Simulation summary

Within r²SCAN, a (1 0 2) slab of MnIrSi in Pnma is found to have a surface energy of 2.1 J/m2.

A (1 1 2) slab of Ta2Os4ZnSn in P4/mmm was studied in r²SCAN, where its surface energy equals 2.5 J/m2.

Within r²SCAN, a (1 0 1) slab of Ni2Pt8Cu3Zn2Al in P4/mmm is found to have a surface energy of 1.6 J/m2.

A (1 1 1) slab of Na2Mn(SO4)2 in C2/c (top layer Na, then O) was studied in r2SCAN+U, where its surface energy equals 0.4 J/m2.

A (1 1 -1) slab of Ag2HgGeTeSe3 in Cm was studied in r2SCAN+rVV10 (remark: perhaps lowered by a distortion), where its surface energy equals 0.4 J/m2.

Within r²SCAN, the (110) surface of MnRhIr in P4/mmm is found to have a surface energy of 2.5 J/m2.

Within LDA, a (20-21) slab of Sc2WOs3 in P63/mmc is found to have a surface energy of 2.9 J/m2.

Within PBEsol, a (1 0 0) slab of V4Pd in Fmmm (slab thickness = 6.1 Å) is found to have a surface energy of 2.6 J/m2.

Within r2SCAN+rVV10, a (2 0 -1) slab of Ba2SrCaSe4 in P2/m (top layer half a plane of Ba, then Se) is found to have a surface energy of 0.8 J/m2.

Within r²SCAN, the (001) surface of In2S3 in I41/amd (ending in 2 S over 2 In, 2 S and In) is found to have a surface energy of 0.3 J/m2.

Within r²SCAN, the (100) surface of SrSm2O4 in Fd-3m is found to have a surface energy of 1.0 J/m2.

Within r2SCAN+SOC, a (1 0 0) slab of Ca2HfO4 in Pbam (slab thickness = 8.5 Å) is found to have a surface energy of 1.6 J/m2.

A (10-10) slab of Hf4GaAlC2 in P-6m2 was studied in LDA, where its surface energy equals 2.2 J/m2.

A (2 1 1) slab of Sr3HgO in Pm-3m was studied in r2SCAN+rVV10, where its surface energy equals 0.7 J/m2.

A (0 0 1) slab of Er2Os in Pnma was studied in r²SCAN, where its surface energy equals 1.2 J/m2.

A (1 0 1) slab of Ir2PdGa3 in P4/mmm (slab thickness = 8.4 Å) was studied in PBEsol, where its surface energy equals 1.9 J/m2.

Within r²SCAN, a (1 1 1) slab of Tb2Sn2O7 in Fd-3m (remark: may be polar) is found to have a surface energy of 1.7 J/m2.

A (1 0 0) slab of PbCdZn2Se4 in I-4 (slab thickness = 15.3 Å) was studied in r²SCAN, where its surface energy equals 0.3 J/m2.

A (1 0 0) slab of Pd3Se2 in Cmcm (slab thickness = 7.1 Å) was studied in r²SCAN, where its surface energy equals 0.6 J/m2.

Within r2SCAN+rVV10, a (1 2 1) slab of Zn4GeTe5 in I-4 is found to have a surface energy of 0.4 J/m2.

Within r²SCAN, a (1 0 0) slab of YFeSi2 in P21/m (top layer Y, then Si) is found to have a surface energy of 1.5 J/m2.

The (0001) surface of HgSi2O4 in P3m1 was studied in r²SCAN, where its surface energy equals 0.0 J/m2.

A (1 0 0) slab of Pd3Ag4 in Immm (slab thickness = 4.2 Å) was studied in r2SCAN+D3(BJ)-ATM, where its surface energy equals 1.6 J/m2.

A (1 1 4) slab of (COS)(CO2)7 in P21 was studied in r2SCAN+rVV10, where its surface energy equals 0.1 J/m2.